Simulation summary

According to PBEsol, HfTa<sub>2</sub>C<sub>3</sub> [No. 63] has a unit cell volume (Z = 4) of 271.7 Å³.
According to rev-vdW-DF2, Bi<sub>2</sub>PTe<sub>3</sub>IBr<sub>2</sub> [No. 157] has a unit cell volume of 915.0 Å³ and a number of formula units Z of 3.
At the PBEsol level, HfNb<sub>4</sub>N<sub>5</sub> [No. 71] shows a unit cell volume (Z = 2) of 213.9 Å³.
At the r2SCAN level, TaFe<sub>3</sub> [No. 225] shows a unit cell volume (Z = 4) of 207.0 Å³.
According to PBEsol, GaAlO<sub>3</sub> [No. 161] has a unit cell volume (hexagonal axes) of 273.4 Å³ and a number of atoms in the cell of 30.
At the r2SCAN level, Y<sub>3</sub>Au<sub>2</sub>Ga<sub>9</sub> [No. 71] shows a unit cell volume (Z = 2) of 527.2 Å³.
At the r2SCAN+rVV10 level, LiCa<sub>2</sub>LuSe<sub>4</sub> [No. 65] shows a unit cell volume of 386.9 Å³ and a number of atoms in the cell of 16.
At the r2SCAN+rVV10 level, NiAsP [No. 9] shows a unit cell volume (Z = 4) of 191.4 Å³ and a volume per atom of 15.95 Å³.
At the optB88-vdW level, HfSnS<sub>4</sub> [No. 10] shows a unit cell volume (Z = 1) of 137.6 Å³.
At the BEEF-vdW level, Sn<sub>4</sub>Te<sub>2</sub>S<sub>3</sub>Se<sub>3</sub> [No. 156] (remark: doubtful: it relaxed to a cell whose proportions differ from the given one's by over 8%) shows a unit cell volume of 355.7 Å³ and a number of atoms in the cell of 12.
At the r2SCAN level, MgRu3B4 [Cmcm] shows a unit cell volume (Z = 4) of 329.9 Å³ and a volume per atom of 10.31 Å³.
According to PBEsol, RuCu<sub>8</sub> [No. 12] has a unit cell volume of 209.3 Å³ and a number of atoms in the cell of 18.